Simulation summary

* iron titanium oxide Fe2TiO5 [#15]: r2SCAN+U elastic stiffness constant C11 291 GPa, elastic stiffness constant C12 151 GPa, elastic stiffness constant C13 152 GPa, elastic stiffness constant C22 356 GPa, elastic stiffness constant C23 137 GPa, elastic stiffness constant C33 330 GPa
* magnesium palladium silicide Mg3Pd4Si [#139]: r2SCAN elastic stiffness constant C11 184 GPa, elastic stiffness constant C12 70.3 GPa, elastic stiffness constant C13 112 GPa, elastic stiffness constant C33 123 GPa, elastic stiffness constant C44 65.0 GPa, elastic stiffness constant C66 19.1 GPa
* (NH4)4(HTeOF3)(HTeSO5F3)(SO4) [#1]: r2SCAN+rVV10 elastic stiffness constant C45 0.3 GPa, elastic stiffness constant C46 -0.4 GPa, elastic stiffness constant C56 -0.3 GPa
* tantalum germanide Ta3Ge2 [#127]: r2SCAN elastic stiffness constant C11 305 GPa, elastic stiffness constant C12 164 GPa, elastic stiffness constant C13 152 GPa, elastic stiffness constant C33 293 GPa, elastic stiffness constant C44 127 GPa, elastic stiffness constant C66 103 GPa
* HgC3NH4Cl2 [P-1]: r2SCAN+rVV10 elastic stiffness constant C45 2.4 GPa, elastic stiffness constant C46 2.3 GPa, elastic stiffness constant C56 -0.6 GPa
* C19H16N2OS [#1]: r2SCAN+rVV10 elastic stiffness constant C24 -0.5 GPa, elastic stiffness constant C25 -1.3 GPa, elastic stiffness constant C26 -1.7 GPa, elastic stiffness constant C34 2.0 GPa, elastic stiffness constant C35 1.9 GPa, elastic stiffness constant C36 0.3 GPa
* thallium copper sulfide TlCu3S2 [#12]: r2SCAN elastic stiffness constant C11 99.8 GPa, elastic stiffness constant C12 30.6 GPa, elastic stiffness constant C13 38.5 GPa, elastic stiffness constant C22 92.8 GPa, elastic stiffness constant C23 33.7 GPa, elastic stiffness constant C33 63.3 GPa
* silver niobium fluoride Ag2NbF8 [#12]: r2SCAN+rVV10 elastic stiffness constant C11 88.6 GPa, elastic stiffness constant C12 20.1 GPa, elastic stiffness constant C13 50.6 GPa, elastic stiffness constant C22 75.1 GPa, elastic stiffness constant C23 11.5 GPa, elastic stiffness constant C33 114 GPa